When La3Ni2In7 (Cmmm) is calculated with r²SCAN, the unit-cell volume is 598.3 Å³ and the number of formula units Z is 2.
When rhombohedral GeTe is calculated with PET-OMAD-S (machine-learned potential), the unit-cell volume (hexagonal axes) is 156.6 Å³ and the number of formula units Z is 3.
When K2TaNbO6 (Fm-3m) is calculated with PET-MAD-S 1.6+D3(BJ) (machine-learned potential), the unit-cell volume (40 atoms) is 507.0 Å³ and the volume per atom is 12.68 Å³.
We ran r2SCANh on CuRhO(PO4) (C2/c) and found that its unit-cell volume is 344.0 Å³ and its number of atoms in the cell is 32.
We ran r²SCAN on CrCoRh6 (P4/mmm) and found that its unit-cell volume (Z = 1) is 107.0 Å³.
We ran EAM (force field) on NiAu (R-3m) and found that its unit-cell volume (hexagonal axes, Z = 3) is 85.64 Å³.
We ran DFT-LDA on In3Se4 (R-3m) and found that its unit-cell volume (hexagonal axes, Z = 3) is 507.4 Å³.
We ran r²SCAN on Fr4AgAu3S4 (C2/m) and found that its unit-cell volume is 858.6 Å³, its number of formula units Z is 2 and its volume per atom is 35.77 Å³.
We ran r2SCAN+U on GaTiV2O6 (R3) and found that its unit-cell volume (hexagonal axes, Z = 3) is 306.6 Å³.
We ran DFT-LDA on CuScAsCl (R3m) and found that its unit-cell volume (hexagonal axes, Z = 3) is 254.0 Å³.
We ran r²SCAN on Nd8CdS9F8 (I4/mmm) and found that its unit-cell volume (52 atoms) is 951.6 Å³.
We ran r2SCAN+U+rVV10 on Sn2Sb2O6(C2O4) (C2/m) and found that its unit-cell volume is 449.9 Å³, its number of formula units Z is 2 and its volume per atom is 14.06 Å³.
We ran r²SCAN on MnSe2 (Pnnm) and found that its unit-cell volume (Z = 2) is 133.9 Å³ and its volume per atom is 22.32 Å³.
When Sc3InO6 (R-3) is calculated with HSE, the unit-cell volume (hexagonal axes, 60 atoms) is 733.8 Å³.
We ran r²SCAN on La2Ir (Fm-3m) and found that its unit-cell volume (Z = 4) is 355.6 Å³.
We ran r²SCAN on Th4FeC3 (Amm2) and found that its unit-cell volume is 310.9 Å³ and its number of atoms in the cell is 16.
When Hf3Pt3Zn2 (P63/mcm) is calculated with r²SCAN, the unit-cell volume (16 atoms) is 279.8 Å³.
When Mn3Pt (Pm-3m) is calculated with GGA-PBEsol, the unit-cell volume is 46.35 Å³ and the number of formula units Z is 1.
We ran r²SCAN on Hf2Ru5Ga2 (P-3m1) and found that its unit-cell volume is 271.1 Å³ and its number of formula units Z is 2.
When CsGdCdSe3 (Cmcm) is calculated with PBE+D3, the unit-cell volume is 749.3 Å³ and the number of formula units Z is 4.
We ran r2SCAN+U+rVV10 on KNa2MnBr6 (P1) and found that its unit-cell volume (10 atoms) is 299.8 Å³.
When CdZn7S4Se4 (P3m1) is calculated with r²SCAN, the unit-cell volume is 348.8 Å³, the number of formula units Z is 1 and the volume per atom is 21.80 Å³.
When LiNbPtZn (F-43m) is calculated with HSE, the unit-cell volume is 231.6 Å³ and the number of formula units Z is 4.
When ScInAlN3 (P3m1) is calculated with PET-MAD-S 1.6 (machine-learned potential), the unit-cell volume is 64.16 Å³, the number of atoms in the cell is 6 and the volume per atom is 10.69 Å³.